DFT results

At the r2SCAN level, Ca2Hf3O8 (C2/m) (at 300 K) shows a phonon frequency below which 50% of the heat is carried for a grain size of 100 nm of 68 cm-1 and a phonon frequency below which 90% of the heat is carried for a grain size of 100 nm of 225 cm-1.